{"compound": "ZnAlInO4", "space_group": "No. 74", "method": "TASK", "hole mass (harmonic mean over directions) [m_e]": 1.479}
{"compound": "WMoSSe3", "space_group": "No. 11", "system": "isolated sheet, 2-layer-thick film", "method": "r2SCAN+D3(BJ)-ATM", "hole mass (harmonic mean over directions) [m_e]": 1.134}
{"compound": "RbNa5H6", "space_group": "No. 189", "method": "LDA", "remark": "doubtful", "hole mass (harmonic mean over directions) [m_e]": 1.190}
{"compound": "Zn3Mg2S4Se", "space_group": "No. 119", "method": "r2SCAN", "hole mass (harmonic mean over directions) [m_e]": 0.531}